Calculated properties

- (111)-oriented orthorhombic ThRu2Be2 surface (Fddd): r2SCAN meta-GGA γ_surf 1.61 J/m2
- (2-1-11)-oriented trigonal VIr2Pt6 surface (P-31m): r2SCAN meta-GGA γ_surf 1.79 J/m2
- (023)-oriented orthorhombic SrInI3 surface (Cmcm): r2SCAN+rVV10 γ_surf 0.24 J/m2
- FeRu2B (P63/mmc), (0001) surface: r2SCAN meta-GGA γ_surf 2.43 J/m2
- (01-11)-oriented trigonal Sc6Zr2O surface (P-3m1): r2SCAN meta-GGA γ_surf 1.46 J/m2
- (001)-oriented monoclinic Ta5S8 surface (C2/m), top layer TaS, then S: r2SCAN+rVV10 γ_surf 1.41 J/m2
- (111)-oriented orthorhombic magnesium metasilicate surface (Pbcn): r2SCAN meta-GGA γ_surf 1.36 J/m2
- (001)-oriented orthorhombic Fe2CoSn3 surface (Cmmm): r2SCAN meta-GGA γ_surf 0.88 J/m2
- (110)-oriented orthorhombic NiPdTe surface (Pnma), no spin: DFT (PBEsol) γ_surf 0.85 J/m2
- (10-11)-oriented hexagonal ZrCr6Ge6 surface (P6/mmm), 11.5 Å film: MS-PBEl (remark: doubtful: it includes the strain energy of another functional's geometry) γ_surf 1.86 J/m2
- (100)-oriented tetragonal HfNi2B2 surface (I4/mmm), 6.8 Å film: r2SCAN meta-GGA γ_surf 3.31 J/m2
- (010)-oriented monoclinic NH4Mo3S6·NH3 surface (Pm): r2SCAN+rVV10 γ_surf 0.37 J/m2
- (100)-oriented tetragonal ScSbTe surface (I4/mmm), 8.3 Å film: DFT (PBEsol) γ_surf 0.65 J/m2
- (010)-oriented orthorhombic HfTi2C surface (Cmmm): r2SCAN meta-GGA γ_surf 2.01 J/m2
- (113)-oriented orthorhombic Fe4Ni surface (Fmmm): r2SCAN meta-GGA γ_surf 2.50 J/m2
- (110)-oriented cubic Rb2KRhF6 surface (Fm-3m), 12.6 Å film: r2SCAN meta-GGA γ_surf 0.36 J/m2